[r2SCAN] Pb2P2Se6 (R-3): unit-cell volume (hexagonal axes, 30 atoms) = 880.5 Å³, volume per atom = 29.35 Å³
[PBEsol] SrSc₂ZrO₆ (P3̄m1): unit-cell volume (10 atoms) = 134.2 Å³
[PBEsol] HfTi₂NbN₄ (P2/m): unit-cell volume = 81.05 Å³, number of formula units Z = 1
[HSE06+D3] Sr₅Bi₂S₈ (C2/m): unit-cell volume (30 atoms) = 800.1 Å³, volume per atom = 26.67 Å³
[LDA] 2H-gallium monosulfide: unit-cell volume (8 atoms) = 166.0 Å³
[MACE-MPA-0 (machine-learned potential)] Co₂Ni₃Si₁₀ (I4/mmm): unit-cell volume (Z = 2) = 396.2 Å³, volume per atom = 13.21 Å³
[HSE06] ordered LaGaTe₁.₅Se₀.₅ (Pm): unit-cell volume = 224.4 Å³, number of atoms in the cell = 8, volume per atom = 28.05 Å³
[HSE06] SrEu₃Mg₄Bi₈ (Amm2): unit-cell volume (Z = 2) = 1005 Å³
[PBEsol] B2 ScCu (Pm3̄m): unit-cell volume = 33.04 Å³, number of atoms in the cell = 2
[rev-vdW-DF2] PbCdS2 (Cm): unit-cell volume (8 atoms) = 190.8 Å³, volume per atom = 23.84 Å³
[r2SCAN+rVV10] BaNd5Te8 (I-4): unit-cell volume (28 atoms) = 892.6 Å³, volume per atom = 31.88 Å³
[r2SCAN] Y₂GeC (P6₃/mmc): unit-cell volume = 167.3 Å³, number of formula units Z = 2
[PBEsol] Hf4TeSe3 (C2): unit-cell volume = 317.8 Å³, number of formula units Z = 2
[optB86b-vdW] CsHgSb (P6₃/mmc): unit-cell volume (6 atoms) = 239.2 Å³
[r2SCAN+rVV10] KRuP (P4/nmm): unit-cell volume = 130.5 Å³, number of formula units Z = 2
[r2SCAN] CdTiO3 (Pnma): unit-cell volume (Z = 4) = 221.2 Å³